Task: estimate the EAM (force field) result for Al4CoNi (P2/m).
Answer: unit-cell volume 91.76 Å³, number of formula units Z 1 and volume per atom 15.29 Å³

Task: estimate the RPBE+D3 result for Al2NP (P3m1).
Answer: cell volume V (Z = 1) 60.62 Å³ and volume per atom 15.15 Å³

Q: What does SevenNet-0 (machine-learned potential) give for Ga4AlP2As3 (R3m)?
A: The unit cell volume (hexagonal axes) is 673.8 Å³ and the number of formula units Z is 3.

Task: estimate the BEEF-vdW result for SrH2S2 (P-3m1).
Answer: cell volume V (5 atoms) 120.9 Å³

Task: estimate the HSE06 result for Na18MnV5Cl36 (P-1).
Answer: volume of the conventional unit cell (60 atoms) 1669 Å³ and volume per atom 27.82 Å³

Task: estimate the PBEsol result for V6CSb2Te2 (R-3m).
Answer: unit-cell volume (hexagonal axes) 545.2 Å³ and number of formula units Z 3

Task: estimate the HSE06 result for CsBrF6 (R-3m) (remark: doubtful: two programs disagree under PBEsol).
Answer: unit cell volume (hexagonal axes, 24 atoms) 477.9 Å³

Task: estimate the PET-OMat-S (machine-learned potential) result for Cu3S2Se (R3m).
Answer: unit cell volume (hexagonal axes, Z = 3) 334.4 Å³

Q: What does PBEsol give for InNbO4 (I-4m2)?
A: The volume of the unit cell is 166.8 Å³ and the number of atoms in the cell is 12.

Task: estimate the PBEsol result for RhCuAl4 (I422).
Answer: unit cell volume 179.6 Å³ and number of atoms in the cell 12

Task: estimate the r2SCAN+D3(BJ) result for CBr2Se4 (Pna21).
Answer: unit cell volume 754.6 Å³ and number of atoms in the cell 28

Task: estimate the N12-SX result for In3Y2SbTe6 (Cm).
Answer: volume of the unit cell 835.5 Å³ and number of atoms in the cell 24

Q: What does r²SCAN give for HfZr2N4 (P63/mmc)?
A: The volume of the unit cell is 181.4 Å³ and the number of atoms in the cell is 14.

Task: estimate the r²SCAN result for Sr2MnHfO6 (I4/m).
Answer: unit-cell volume (20 atoms) 244.8 Å³

Task: estimate the PBE result for CeO (R3m) (remark: not the ground state).
Answer: unit-cell volume (hexagonal axes, 6 atoms) 124.9 Å³

Task: estimate the r²SCAN result for hcp Li.
Answer: unit cell volume 42.21 Å³, number of atoms in the cell 2 and volume per atom 21.10 Å³

Q: What does PBEsol+D3(BJ) give for defect chalcopyrite HgAl2Se4?
A: The cell volume (14 atoms) is 337.9 Å³ and the volume per atom is 24.13 Å³.

Task: estimate the PET-MAD-S 1.6 (machine-learned potential) result for Au5Cu (P-62m).
Answer: unit cell volume 101.4 Å³ and number of atoms in the cell 6

Task: estimate the HSE06 result for Al2W5 (R-3m).
Answer: cell volume V (hexagonal axes, Z = 3) 327.4 Å³

Q: What does PBEsol give for Pt3Ir2Al (Cmmm)?
A: The volume of the conventional unit cell is 346.9 Å³ and the number of atoms in the cell is 24.

Task: estimate the r2SCAN+SOC result for BaIrO2 (Cmcm).
Answer: cell volume V 276.4 Å³ and number of formula units Z 4

Q: What does r²SCAN give for AgReO4 (I41/a)?
A: The volume of the conventional unit cell is 333.4 Å³ and the number of formula units Z is 4.

Q: What does r2SCAN+rVV10 give for GaTeI7 (Pc)?
A: The cell volume (Z = 2) is 806.6 Å³.

Task: estimate the PBE result for LaRhAs (P63/mmc).
Answer: conventional cell volume 133.3 Å³ and number of formula units Z 2